DFT results

Compound  Symmetry  Case  Theory  Remark  Result
CaNbRh  P4/nmm  -  r2SCAN+rVV10  -  Vzz(Ca) -2.98 ×10²¹ V/m²; EFG asymmetry (Ca) 0.00; unsigned quadrupole coupling constant (QCC) of Ca 2.94 MHz; highest zero-field quadrupole resonance frequency of the Ca nuclei 0.629 MHz; Vzz(Nb) 1.52 ×10²¹ V/m²; EFG asymmetry (Nb) 0.00
PtYGe₂  Immm  valence-band holes  HSE06 + spin-orbit coupling  -  thermoelectric power at 900 K and a carrier density of 1e+18 cm⁻³ 12 μV/K; thermoelectric power at 900 K and a carrier density of 1e+19 cm⁻³ 12 μV/K; thermoelectric power at 900 K and a carrier density of 1e+20 cm⁻³ 12 μV/K; thermoelectric power at 900 K and a carrier density of 1e+21 cm⁻³ 14 μV/K
monolayer SnS2 on RuO2(110)  -  -  r2SCAN+rVV10  -  unrelaxed W_sep 0.335 J/m^2; interlayer distance 2.396 Å; contact work function 5.509 eV; change in vacuum level upon adsorption of the 2D material 0.069 eV
NbMg₂LaN₄  Pmn2₁  at 300 K  r2SCAN  -  median mean free path of heat-carrying phonons 110 nm; median vg (heat carriers) 3.1 km/s; median relaxation time τ of the heat carriers 32 ps
Li₅SbS  P4/mmm  -  r2SCAN  -  n-type DOS effective mass 0.46 mₑ; Nc at 300 K 7.7e+18 per cm³; energy separation to the next conduction band 0.23 eV; mh 0.33 mₑ; valence-band density-of-states effective mass 1.1 mₑ; effective density of states for holes at T = 300 K 3e+19 per cm³
cubic YZn (110)/cubic LuMg (100) interface  -  -  r2SCAN+rVV10  -  interface separation energy 2.13 J/m^2; shortest interatomic distance across the interface 2.79 Å; contact potential difference Φ(YZn) − Φ(LuMg) 0.536 eV
MgCu₂F₆  Pnnm  -  r2SCAN  -  C44 31.0 GPa; C55 31.6 GPa; C66 29.7 GPa
Ta4Co2C  Fd-3m  -  r2SCAN  -  average Bader volume per Ta atom 14.6 Å³; average Bader volume per Co atom 14.4 Å³; average Bader volume per C atom 11.1 Å³
Al₂PtZn₂IrMn₂  P4̄m2  -  PBEsol  -  magnetic moment 0.87 μ_B/atom
U₂Cs₅S₄ICl₈  Immm  -  r2SCAN+rVV10  -  average Bader volume per Cs atom 38.1 Å³; average Bader volume per U atom 18.3 Å³; average Bader volume per S atom 28.2 Å³; average Bader volume per I atom 60.0 Å³; average Bader volume per Cl atom 33.0 Å³
hexagonal Re (101̄1)/monoclinic AlGa₃N₄ (010) [wurtzite (11-20)] interface  -  -  r2SCAN+rVV10  this method failed a lab check: work of separation  interface separation energy 3.18 J/m^2
beta-RuP₄  -  -  r2SCAN  -  C24 2.6 GPa; C25 5.0 GPa; C26 -16.9 GPa; C34 7.3 GPa; C35 -1.5 GPa; C36 18.4 GPa